| Formula | Space group | System | Method | Remark | Volume [Å^3/atom] |
|---|---|---|---|---|---|
| orthorhombic Ti₂ZnGe₃ | #38 | (100) plane strained biaxially by +1% | PET-OMAD-S (machine-learned potential) | - | 15.5 |
| orthorhombic Ca₂Pd₃O₅ | #66 | - | r2SCAN | - | 12.0 |
| tetragonal ordered CrCo₄In₂.₅Ga₀.₅ | #139 | - | SevenNet-0 (machine-learned potential) | doubtful: it relaxed to a cell whose proportions differ from the given one's by over 8% | 13.8 |
| orthorhombic ordered Cd₀.₅Zn₀.₅S₀.₇₅Se₀.₂₅ | #35 | - | MACE-MPA-0 (machine-learned potential) | - | 23.9 |
| hexagonal CaLa₂Rh | #194 | - | r2SCAN | - | 36.6 |
| monoclinic RhPd₃Sn₄ | #6 | - | r2SCAN | - | 19.1 |
| orthorhombic Sr₃GaO₂ | #59 | - | r2SCAN | - | 21.4 |
| orthorhombic ordered Sn₀.₁Ge₀.₃Si₀.₆ | #44 | - | PBEsol | - | 22.0 |